Formula, Symmetry, Functional, Remark, Result
K3GdF6, P2_1/c, BEEF-vdW, -, magnetic moment per formula unit 7.0 μB
FeRh6B3, Cm, DFT (r2SCAN), -, total spin moment 4.89 μB/formula unit
Al4(P2S6)3, C2, r²SCAN+rVV10, -, net moment 0.00 μB/formula unit
FeNiPt2, Pmmm, DFT (r2SCAN), -, total spin moment 4.9 μB/formula unit
Rb2KAu7, P3m1, DFT (r2SCAN), -, magnetic moment per formula unit 0.00 μB
HfGe(PO4)2, C2, hybrid DFT (HSE06), -, total spin moment per formula unit 0.00 μB
NiHfS2, P3m1, DFT (r2SCAN), -, magnetic moment 0.00 μB per formula unit
Mn2CoSi, F-43m, M06-SX, "doubtful: the cells may be in different spin or electronic states, so their differences needn't come from the stated change", net moment 2.34 μB/formula unit
FePd3Ag, Cmcm, MGGAC, another spin order may be lower, total spin moment per formula unit 4.13 μB
Fe2TiSi, Fm-3m, DFT (r2SCAN), -, net magnetic moment 0.00 μB/formula unit
xenotime-type lutetium(III) phosphate, -, PBE0, -, net moment 0.00 μB/formula unit
Ba3Fe2O5, Immm, r²SCAN+U, -, net moment 0.00 μB/formula unit